| crystal | symmetry | theory | remark | result |
|---|---|---|---|---|
| Pt2CoSi | Fmmm, #69 | DFT-r2SCAN | - | unit-cell volume 429.1 Å³; number of formula units Z 8 |
| ordered PdSe1.25S0.75 | R3, #146 | MACE-MPA-0 (machine-learned potential) | - | unit-cell volume (hexagonal axes) 697.9 Å³; number of atoms in the cell 36 |
| In4Sn4BiSb3 | P-43m, #215 | DFT-PBEsol | - | unit-cell volume 378.6 Å³; number of formula units Z 1 |
| InTiO | C2, #5 | DFT-r2SCAN | - | unit-cell volume 2285 Å³; number of formula units Z 48; volume per atom 15.87 Å³ |
| LaRuGa | P4/nmm, #129 | DFT-r2SCAN | - | unit-cell volume 137.7 Å³; number of formula units Z 2; volume per atom 22.95 Å³ |
| La2PdCoSi4 | Amm2, #38 | PET-OMat-S (machine-learned potential) | - | unit-cell volume (16 atoms) 303.4 Å³ |
| HInO2 | Pmn21 | MACE-MPA-0 (machine-learned potential) | - | unit-cell volume (8 atoms) 83.56 Å³ |
| Ta2NbWIr | Fmm2, #42 | DFT-PBEsol | doubtful: it relaxed to a cell whose proportions differ from the given one's by over 8% | unit-cell volume 330.0 Å³; number of formula units Z 4 |
| K3CeNb2O8 | P-3m1, #164 | r2SCAN+U | - | unit-cell volume (Z = 1) 259.3 Å³; volume per atom 18.52 Å³ |
| orthorhombic MnFeP | Pnma, #62 | DFT-r2SCAN | - | unit-cell volume (Z = 4) 139.0 Å³; volume per atom 11.58 Å³ |
| YBiO3 | R-3, #148 | DFT-r2SCAN | - | unit-cell volume (hexagonal axes) 463.9 Å³; number of atoms in the cell 30 |
| Hg4SeS3 | P-43m | DFT-PBE | - | unit-cell volume 223.1 Å³; number of formula units Z 1 |
| L12 CoPd3 | - | BLYP | - | unit-cell volume (4 atoms) 61.19 Å³ |
| HfZr3O8 | Pmm2, #25 | MACE-MPA-0+D3(BJ) (machine-learned potential) | - | unit-cell volume 137.1 Å³; number of formula units Z 1 |
| Rb2ThF6 | P-62m, #189 | DFT (LDA) | - | unit-cell volume 144.8 Å³; number of atoms in the cell 9 |
| ScInAuAl | Pmmm | DFT-r2SCAN | - | unit-cell volume 75.72 Å³; number of atoms in the cell 4 |
| Ca2CoTeO6 | P2_1/c, #14 | r2SCAN+U | - | unit-cell volume (Z = 2) 235.8 Å³ |
| CuHgInTe3 | Cm, #8 | DFT-r2SCAN | - | unit-cell volume (Z = 2) 383.6 Å³; volume per atom 31.97 Å³ |
| W2Pd12InGa | I4/mmm | DFT-r2SCAN | - | unit-cell volume (32 atoms) 484.9 Å³ |
| Fe2Rh5Ge | Pbam, #55 | DFT-r2SCAN | - | unit-cell volume (Z = 2) 217.8 Å³ |
| Sn3Pb5 | P-43m | DFT-r2SCAN | - | unit-cell volume 315.8 Å³; number of formula units Z 1 |
| Ir5Ni2Ge4 | P3m1 | MACE-MPA-0 (machine-learned potential) | - | unit-cell volume (Z = 1) 161.4 Å³ |
| HfGeSe | P4/nmm, #129 | DFT-r2SCAN | - | unit-cell volume (6 atoms) 112.3 Å³ |
| HfWO5 | Cc, #9 | r2SCAN+rVV10 | - | unit-cell volume 348.9 Å³; number of formula units Z 4 |
| V3Ru8Al3Sn2 | Pm-3m, #221 | r2SCAN+rVV10 | - | unit-cell volume 223.4 Å³; number of atoms in the cell 16 |
| K3Sb4As3 | P-3, #147 | DFT-PBE | - | unit-cell volume (Z = 2) 861.6 Å³; volume per atom 43.08 Å³ |
| SnPbSi2Ge4 | I-4, #82 | PET-OMat-S (machine-learned potential) | - | unit-cell volume 418.5 Å³; number of atoms in the cell 16 |
| W3MoSe8 | P-6m2, #187 | r2SCAN+rVV10 | - | unit-cell volume 248.0 Å³; number of formula units Z 1 |
| Li5OBr3 | P4/mmm, #123 | DFT-PBE | - | unit-cell volume 149.6 Å³; number of atoms in the cell 9 |
| HfMoSi | Pnma, #62 | PET-OMAD-S (machine-learned potential) | - | unit-cell volume 194.3 Å³; number of formula units Z 4; volume per atom 16.19 Å³ |
| CsPb2Nb3O10 | Pmc2_1, #26 | HSEsol | - | unit-cell volume (32 atoms) 472.0 Å³ |
| Au2HgSiSSe3 | Cm, #8 | PET-MAD-S 1.6 (machine-learned potential) | - | unit-cell volume 398.7 Å³; number of formula units Z 2 |